Computed values

compound & space group & theory & result \\
\hline
Fe$_5$Sn & Cmmm, no. 65 & r2SCAN & conventional cell volume (Z = 2) 158.0 Å³ \\
Zn7S3TeSe3 & Cm & r2SCAN & unit-cell volume (Z = 2) 617.8 Å³; volume per atom 22.06 Å³ \\
Ti3Co2NiSi3 & Amm2 & PET-OMat-S (machine-learned potential) & unit-cell volume 234.8 Å³; number of formula units Z 2 \\
YRuB2 & Pnma & PBE & cell volume V (16 atoms) 200.2 Å³; volume per atom 12.51 Å³ \\
BaGe$_2$I$_6$ & R$\bar{3}$m, no. 166 & rVV10 & volume of the conventional unit cell (hexagonal axes) 1096 Å³; number of formula units Z 3 \\
ordered K$_{0.6}$Na$_{0.4}$I & Immm, no. 71 & PBEsol & unit cell volume (20 atoms) 778.5 Å³ \\
Na2CoO3 & Fddd & r2SCAN & conventional cell volume 946.6 Å³; number of formula units Z 16 \\
AlCu$_2$InO$_4$ & Imm2, no. 44 & SevenNet-0+D3(BJ) (machine-learned potential) & cell volume V 382.6 Å³; number of formula units Z 4; volume per atom 11.96 Å³ \\
SrLaCrRuO$_6$ & P2, no. 3 & r2SCAN & unit-cell volume (Z = 2) 238.4 Å³ \\
RbAu3Se2 & P-3m1 & revPBE & conventional cell volume 198.5 Å³; number of atoms in the cell 6 \\
CoCu$_2$I$_4$ & Fmm2, no. 42 & PBEsol & unit cell volume 810.4 Å³; number of formula units Z 4; volume per atom 28.94 Å³ \\
AlBiO$_6$Sr$_2$ & Fm$\bar{3}$m, no. 225 & PBEsol & volume of the unit cell 502.0 Å³; number of atoms in the cell 40 \\
Cl$_{13}$Li$_4$Na$_3$Zn$_3$ & P6$_3$, no. 173 & PBEsol & volume of the unit cell (46 atoms) 1079 Å³ \\
ordered Mg$_{0.5}$Zn$_{0.5}$Se & P6$_3$mc, no. 186 & PBEsol & volume of the conventional unit cell 193.7 Å³; number of atoms in the cell 8; volume per atom 24.21 Å³ \\
CrCu$_2$Te$_4$ & I$\bar{4}$2m, no. 121 & r²SCAN+rVV10 & unit cell volume (Z = 2) 368.8 Å³ \\
Ba$_2$O$_4$Pd & Pbam, no. 55 & r2SCAN & unit-cell volume (14 atoms) 225.3 Å³ \\